Ca3Si2O6(OH)2·2H2O (No. 9) was studied in r2SCAN shifted to the HSE06 gap, where its refractive index at long wavelengths equals 1.62, its electronic permittivity equals 2.62, its refractive index at 589 nm equals 1.63, its birefringence at long wavelengths equals 0.015, its birefringence at 589 nm equals 0.015 and its Abbe number equals 70. As measured, it has a refractive index of 1.62 (afwillite, at 589 nm).